Within r2SCAN, trigonal N1 O1 Ti6 [P3̄1c] is found to have a spectral bandwidth of optical hyperbolicity of 0.00 eV, a chroma √(a*² + b*²) of 2, a CIELAB lightness of 77, an a* (CIE 1976 L*a*b*) of 2, a yellowness (b*) of 1 and a minimum plasma frequency over polarization directions of 1.57 eV.
Within r2SCAN+rVV10, rhombohedral S2 Sc1 Sn1 [R3̄m] is found to have a spectral bandwidth of optical hyperbolicity of 0.53 eV, a chroma √(a*² + b*²) of 8, a CIELAB lightness of 60, an a* (CIE 1976 L*a*b*) of 6, a yellowness (b*) of -5 and a minimum plasma frequency over polarization directions of 2.11 eV.
InBi [I41md] was studied in r2SCAN, where its spectral bandwidth of optical hyperbolicity equals 0.00 eV, its chroma √(a*² + b*²) equals 1, its CIELAB lightness equals 89, its a* (CIE 1976 L*a*b*) equals 1, its yellowness (b*) equals -1 and its minimum plasma frequency over polarization directions equals 4.45 eV.